Calculated properties

PBE run on ZrS (zirconium monosulfide) (P4/nmm, tetragonal) finished: ρ_calc = 5.69 g/cc, energy relative to competing phases = 183 meV per atom, cohesive energy (E_coh) = 6.11 eV per atom, density of states at the Fermi level = 0.72 per eV per atom
r2SCAN run on RbNi(CN)2Cl (I4/mmm) finished: ρ_calc = 2.82 g/cc, energy relative to competing phases = 177 meV per atom, cohesive energy (E_coh) = 4.96 eV per atom
r²SCAN+U run on FeNF3 (P4/mmm) finished: ρ_calc = 3.46 g/cc, energy relative to competing phases = 137 meV per atom
r2SCAN run on Th₄Mn₆Ge₄C₃ (Pmmm, orthorhombic) finished: ρ_calc = 8.69 g/cc, energy relative to competing phases = 68 meV per atom, cohesive energy (E_coh) = 5.27 eV per atom, density of states at the Fermi level = 0.30 per eV per atom